compound & symmetry & theory & remark & Pugh's ratio B/G & P-wave velocity VP [km s⁻¹] & transverse sound velocity [km s⁻¹] & average acoustic velocity [km s⁻¹] & Debye temperature (ΘD) [K] & glass limit of κ_lat [W/(m K)] \\
\hline
monoclinic Mg2Ni7 & C2/m & r2SCAN meta-GGA & metallic, and in good metals electrons carry most of the heat & 2.09 & 5.89 & 3.19 & 3.56 & 461 & 1.3 \\